Formula	Space group	Case	Functional	Remark	Result
InSiTe3	P-31m	O_Te center	r²SCAN+rVV10 with HSE06 band edges	-	charge-state transition level (2+/0) referenced to the VBM 0.12 eV; charge-state transition level (2+/0) under the CBM 0.84 eV
4H-SiC	-	Ta_i center	hybrid DFT (HSE06)	-	charge-state transition level (4+/3+) referenced to the VBM 0.25 eV; charge-state transition level (4+/3+) under the CBM 2.89 eV; charge-state transition level (3+/2+) referenced to the VBM 1.11 eV; charge-state transition level (3+/2+) under the CBM 2.03 eV; charge-state transition level (2+/+) referenced to the VBM 1.67 eV; charge-state transition level (2+/+) under the CBM 1.47 eV
cubic Y2O3	Ia-3	N on O's site next to a vacancy of Y	hybrid DFT (HSE06)	N_O–v_Y(-4) may not be converged	charge-state transition level (3-/4-) referenced to the VBM 4.07 eV; charge-state transition level (3-/4-) under the CBM 1.59 eV
BeCu2SiSe4	I-42m	H_i center	r²SCAN with HSE06 band edges	-	charge-state transition level (+/-) referenced to the VBM 0.54 eV; charge-state transition level (+/-) under the CBM 1.16 eV
Sn3TiO8	Immm	Sb_Sn center, crystallographic site 2b, atomic coordinates (0, 0.5, 0.5)	DD-RSH-CAM	further charges may be stable	charge-state transition level (+/0) referenced to the VBM 3.57 eV; charge-state transition level (+/0) under the CBM 1.34 eV
LaPS4	I41/acd	Mg on La's site, site 8a at 0 0.25 0.38	r²SCAN+rVV10 with HSE06 band edges	-	charge-state transition level (0/-) referenced to the VBM 1.01 eV; charge-state transition level (0/-) under the CBM 2.53 eV
Ba2TiO4	P21/c	Al on Ti's site	hybrid DFT (HSE06)	-	charge-state transition level (0/-) referenced to the VBM 1.25 eV; charge-state transition level (0/-) under the CBM 4.51 eV
HfMg2O4	C2/m	Nb_Hf center	hybrid DFT (HSE06)	-	charge-state transition level (+/0) referenced to the VBM 3.39 eV; charge-state transition level (+/0) under the CBM 2.10 eV; charge-state transition level (0/-) referenced to the VBM 4.86 eV; charge-state transition level (0/-) under the CBM 0.63 eV
B4 ZnO	-	nearest-neighbor Na_Zn–S_O pair	hybrid DFT (HSE06)	-	charge-state transition level (3+/+) referenced to the VBM 0.80 eV; charge-state transition level (3+/+) under the CBM 1.73 eV; charge-state transition level (+/-) referenced to the VBM 0.93 eV; charge-state transition level (+/-) under the CBM 1.60 eV
InLaGeS4	P2_1	N_S center, on the 2a site, fractional coordinates 0.01, 0.26, 0.78	r²SCAN+rVV10 with HSE06 band edges	-	charge-state transition level (+/-) referenced to the VBM 0.86 eV; charge-state transition level (+/-) under the CBM 1.31 eV
Y3TaO7	C2221	Fe on Ta's site	r²SCAN with HSE06 band edges	further charges may be stable	charge-state transition level (2-/3-) referenced to the VBM 3.98 eV; charge-state transition level (2-/3-) under the CBM 1.16 eV
BiTeI	P2_1/m	I_i center	r²SCAN+rVV10 with HSE06 band edges	further charges may be stable	charge-state transition level (+/-) referenced to the VBM 1.14 eV; charge-state transition level (+/-) under the CBM 0.59 eV
ceria (CeO2)	Fm-3m	nearest-neighbor Sc_Ce–V_O pair	hybrid DFT (HSE06)	-	charge-state transition level (2+/+) referenced to the VBM 0.69 eV; charge-state transition level (2+/+) under the CBM 2.83 eV
SnMgN2	I-42d	Li_Mg center	hybrid DFT (HSE06)	-	charge-state transition level (0/-) referenced to the VBM 0.77 eV; charge-state transition level (0/-) under the CBM 1.41 eV
AgZn2GaSe4	I-42m	Ga on Zn's site	hybrid DFT (HSE06)	-	charge-state transition level (+/0) referenced to the VBM 1.82 eV; charge-state transition level (+/0) under the CBM 0.02 eV
Mg5B3O9F	Pnma	V_O center, Wyckoff 8d, x = 0.01, y = 0.14, z = 0.81	hybrid DFT (HSE06)	further charges may be stable	charge-state transition level (2+/0) referenced to the VBM 3.86 eV; charge-state transition level (2+/0) under the CBM 3.41 eV; charge-state transition level (0/-) referenced to the VBM 6.92 eV; charge-state transition level (0/-) under the CBM 0.35 eV; charge-state transition level (-/2-) referenced to the VBM 7.25 eV; charge-state transition level (-/2-) under the CBM 0.02 eV
BaMg3(CO3)4	R32	O vacancy, site 18f at 0.01 0.22 0.2	hybrid DFT (HSE06)	further charges may be stable	charge-state transition level (2+/0) referenced to the VBM 2.71 eV; charge-state transition level (2+/0) under the CBM 4.11 eV; charge-state transition level (0/-) referenced to the VBM 5.60 eV; charge-state transition level (0/-) under the CBM 1.22 eV
In2Ag2TeSe3	C2	In_Ag center	r²SCAN+rVV10 with HSE06 band edges	further charges may be stable	charge-state transition level (2+/+) referenced to the VBM 0.88 eV; charge-state transition level (2+/+) under the CBM 0.05 eV; charge-state transition level (+/0) referenced to the VBM 0.89 eV; charge-state transition level (+/0) under the CBM 0.03 eV
RuPSe	P2_1/c	V_P center	hybrid DFT (HSE06)	further charges may be stable	charge-state transition level (0/-) referenced to the VBM 0.43 eV; charge-state transition level (0/-) under the CBM 0.39 eV; charge-state transition level (-/2-) referenced to the VBM 0.74 eV; charge-state transition level (-/2-) under the CBM 0.08 eV
type-II clathrate Ge	Fd-3m	Li_i center	hybrid DFT (HSE06)	-	charge-state transition level (+/0) referenced to the VBM 1.40 eV; charge-state transition level (+/0) under the CBM 0.02 eV
ScLi2IO6	R3	V_O center, crystallographic site 9b, atomic coordinates (0.05, 0.68, 0.29)	hybrid DFT (HSE06)	further charges may be stable	charge-state transition level (2+/+) referenced to the VBM 2.02 eV; charge-state transition level (2+/+) under the CBM 2.64 eV; charge-state transition level (+/0) referenced to the VBM 2.13 eV; charge-state transition level (+/0) under the CBM 2.53 eV
c-Zr3N4	-	Zr_i center	r²SCAN with HSE06 band edges	further charges may be stable	charge-state transition level (4+/2+) referenced to the VBM 0.97 eV; charge-state transition level (4+/2+) under the CBM 0.59 eV; charge-state transition level (2+/+) referenced to the VBM 1.55 eV; charge-state transition level (2+/+) under the CBM 0.01 eV
amorphous InGaZnO4	-	electrons trapped by the film itself, mean over sites	DFT (r2SCAN)	the same calculation in HSE06 failed its lab check; a learned potential made the glass; only 1 of 6 sites gave a value	charge-state transition level (0/-) referenced to the VBM 2.28 eV; charge-state transition level (-/2-) referenced to the VBM 2.17 eV; charge-state transition level (0/2-) referenced to the VBM 2.22 eV
Sb2Te2S	R-3m	N_S center	hybrid DFT (HSE06)	-	charge-state transition level (0/-) referenced to the VBM 0.00 eV; charge-state transition level (0/-) under the CBM 0.46 eV